In₂Sc₃N₂ (space group No. 164) by r²SCAN → cell volume (Z = 1) 113.8 Å³
AlBN₂ (space group No. 156) by AM05 → cell volume 32.81 Å³, number of formula units Z 1, volume per atom 8.202 Å³
MnBe₂O₃ (space group No. 9) by r²SCAN → cell volume 203.5 Å³, number of atoms in the cell 24
Hf3NbAl12 (space group Im-3m) by SevenNet-0 (machine-learned potential) → cell volume (32 atoms) 536.9 Å³
Cd₂Mg₃O₅ (space group No. 166) by PET-OMat-S (machine-learned potential) → cell volume (hexagonal axes) 337.1 Å³, number of formula units Z 3
AgGaOS (space group P21/c) by MACE-MPA-0 (machine-learned potential) → cell volume (Z = 4) 310.2 Å³
TiZrCaSrO₆ (space group No. 216) by GGA-PBE → cell volume (40 atoms) 524.9 Å³, volume per atom 13.12 Å³
SnHf₃O₈ (space group No. 215) by AM05 → cell volume (12 atoms) 132.2 Å³
InB₃As₄ (space group No. 115) by MACE-MPA-0 (machine-learned potential) (remark: doubtful: it relaxed to a cell whose proportions differ from the given one's by over 8%) → cell volume (Z = 1) 135.1 Å³, volume per atom 16.89 Å³
Nb₃TiSe₆ (space group No. 182) by r2SCAN+rVV10 → cell volume (Z = 2) 409.4 Å³
Ni₂Cu₄Ti₂B (space group No. 139) by BEEF-vdW → cell volume 223.8 Å³, number of formula units Z 2
C₄H₆O₂Te₂ (space group No. 2) by rVV10 → cell volume 365.2 Å³, number of formula units Z 2, volume per atom 13.04 Å³